MACE-MPA-0 (machine-learned potential) gives NaLi3S2 (P-4m2, No. 115) a volume of the unit cell of 107.4 Å³ and a number of formula units Z of 1.
rSCAN predicts that ZnGa2SiAs4 (I-42m, No. 121) has a volume of the unit cell (Z = 2) of 354.9 Å³ and a volume per atom of 22.18 Å³.
DFT (r2SCAN) gives Cu8Se (I4/mmm, No. 139) a volume of the unit cell (18 atoms) of 221.3 Å³.
DFT (r2SCAN) gives Gd2Sc2Ga2O (I4/mmm, No. 139) a volume of the unit cell (Z = 2) of 287.7 Å³.
DFT (r2SCAN) gives SrCaSi (P-62m) a volume of the unit cell of 273.2 Å³, a number of formula units Z of 3 and a volume per atom of 30.36 Å³.
DFT (r2SCAN) gives Nb2Se2S (P21/m, No. 11) a volume of the unit cell of 198.6 Å³, a number of formula units Z of 2 and a volume per atom of 19.86 Å³.
DFT (r2SCAN) gives Ti4C3N (C2/m, No. 12) a volume of the unit cell (Z = 2) of 159.4 Å³.
HSEsol+SOC gives Sr2Ir2InSi (P4mm) a volume of the unit cell of 142.2 Å³ and a number of atoms in the cell of 6.
DFT (r2SCAN) gives Ti3Ru2NiGa2Al (Amm2, No. 38) a volume of the unit cell of 261.7 Å³ and a number of atoms in the cell of 18.
DFT (r2SCAN) gives Gd3BiO7 (Cmcm, No. 63) a volume of the unit cell (Z = 4) of 631.0 Å³ and a volume per atom of 14.34 Å³.
DFT (r2SCAN) gives NbMoAs4 (P1, No. 1) a volume of the unit cell (6 atoms) of 105.6 Å³.
HSE12 gives CdTlCl (P4/nmm, No. 129) a volume of the unit cell (Z = 2) of 187.5 Å³.
DFT-PBEsol predicts that Co3Mn2Ru2Ni (P-4m2) has a volume of the unit cell of 89.17 Å³, a number of atoms in the cell of 8 and a volume per atom of 11.15 Å³.
DFT-PBEsol gives In2Ga2P3As (R3m) a volume of the unit cell (hexagonal axes) of 560.8 Å³ and a number of formula units Z of 3.
r²SCAN+rVV10 predicts that Rb2US4 (I4/mmm) has a volume of the unit cell of 434.3 Å³ and a number of formula units Z of 2.
r²SCAN+rVV10 predicts that Y4As3S (I4/mmm, No. 139) has a volume of the unit cell of 377.3 Å³ and a number of formula units Z of 2.